Compound; Symmetry; System; Method; Remark; Result
Ba2AuN; R-3m, No. 166; -; r²SCAN+rVV10; -; formation enthalpy -0.69 eV per atom
RbThReN4; P21/m, No. 11; -; r²SCAN; -; volume per atom 20.4 Å3/atom
K3AgMn2Cl8; P-3m1, No. 164; -; r²SCAN+U+rVV10; -; "Néel temperature TN 1.2 K; TMF 4.3 K; θCW -13 K; bandwidth of spin-wave excitations 0.76 meV; maximum spin wave speed c_max 0.24 km s⁻¹"
Zr3Cu4Si4; C2/m, No. 12; Hf at the Zr position (12-fold site), 1 of 9 replaced; HSE06; -; substitutional energy 0.32 eV
LaCeCu2Si2; P-3m1; -; optB86b-vdW+U; -; magnetization M 0.15 Bohr magnetons per atom
Y6GeSb2Se3; C2/m, No. 12; -; r²SCAN+rVV10; -; "ħω_p 3.85 eV; root-mean-square Fermi velocity 7.25 ×10⁵ m/s; electrical resistivity times electron MFP 24.7 ×10⁻¹⁶ Ω m²; minimum plasma energy ħω_p 3.72 eV; largest principal plasma frequency 3.97 eV; resistivity scaling figure of merit ρλ for the best axis 23.1 ×10⁻¹⁶ Ω m²"
LiTl3Cr2Cl9; P-3m1, No. 164; -; r²SCAN+U; -; "magnitude of CQ(Cr) 19.5 MHz; highest pure quadrupole resonance frequency of chromium 9.74 MHz"
Pd2Tl; Pnma, No. 62; -; r²SCAN; -; "thallium electric field gradient (Vzz) 16.0 ×10²¹ V/m²; asymmetry parameter of the electric field gradient at Tl 0.59"
Sc4Sb3P; Cmmm, No. 65; -; r²SCAN; -; "real part of the dielectric constant at a wavelength of 633 nm 6.9; imaginary dielectric function ε2(633 nm) 13"
interface of KNbO3 with YScO3 on PrScO3(001); -; -; a dielectric-dependent hybrid + SOC; -; "valence band offset Ev(first layer) − Ev(second layer) 0.245 eV; calculated energy gap of the first layer 2.821 eV; calculated energy gap of the second layer 6.354 eV"
Ca3Au2Sb2; C2/m; -; r²SCAN+rVV10; -; "ε2^inter(3 eV) 9.4; ε2^inter(5 eV) 6.5"
Ga3AlSb3As; Cm; -; HISS; -; electron band mass 0.14 mₑ
TiCoIrAl; Pmmm, No. 47; -; HLE17; -; "density of states N(E) averaged over approximately EF ± 0.2 eV 0.412 states/eV per atom; Fermi velocity averaged over the Fermi surface 3.706 10⁵ m/s; near-EF spin polarization 77.44 %; largest on-site spin moment 1.261 μB"
HfCoCuAl; P-3m1; -; r²SCAN; -; calculated energy gap 0.00 eV
Li2PaCoH8; P2/m; -; r²SCAN; -; "average partial charge on lithium by Bader partitioning 0.87 e; average partial charge on protactinium by Bader partitioning 2.14 e; average partial charge on cobalt by Bader partitioning 0.28 e; average partial charge on hydrogen by Bader partitioning -0.52 e"
Tl2AgCo3F12; R-3m, No. 166; -; r²SCAN+U; -; "me* (DOS) 7.4 mₑ; Nc at 300 K 5.1e+20 cm⁻³; energy distance to the next-lowest conduction band with the same spin orientation 0.03 eV; E_CBM(opposite spin) − E_CBM 0.15 eV; effective hole mass 15 mₑ; density of states effective mass of holes 11 mₑ"
Ba4Hf3TiO12; Amm2, No. 38; -; PBEsol; doubtful: two programs disagree under PBEsol; hole effective mass mh* harmonically averaged over directions 1.401 mₑ
Sc4Rh5Cu; P4/mmm, No. 123; -; r²SCAN; -; K0 157 GPa
interface of LaScO3 with Sr0.5Ca0.5Zr0.75Ti0.25O3 on Sr0.5Ca0.5Zr0.75Ti0.25O3(001); -; -; a dielectric-dependent hybrid + SOC; -; "valence band offset Ev(first layer) − Ev(second layer) 0.457 eV; calculated energy gap of the first layer 6.188 eV; calculated energy gap of the second layer 4.876 eV"
PbSnSSe; R3m, No. 160; (0001) in-plane biaxial strain of +0.8%; SOGGA; -; "elastic strain energy 0.742 meV/atom; mean biaxial stress (tension positive) 0.610 GPa"
Li6AuSn; R-3m, No. 166; -; r²SCAN; -; "ε2^inter(3 eV) 4.2; ε2^inter(5 eV) 4.3"
Fe2ScO2(BO3); Pbam, No. 55; -; r²SCAN+U; -; magnetization 0.49 T
Cu3Au2Zn2; C2/m, No. 12; -; r²SCAN; -; "Cu 3d PDOS at EF (states/eV/Cu atom) 0.083; Au 5d PDOS at EF (states/eV/Au atom) 0.079; Zn 3d PDOS at EF (states/eV/Zn atom) 0.005"
LaRhAs; P-6m2, No. 187; -; r²SCAN; -; "average Bader volume of La 21.4 Å^3; average Bader volume of Rh 22.2 Å^3; average Bader volume of As 22.6 Å^3"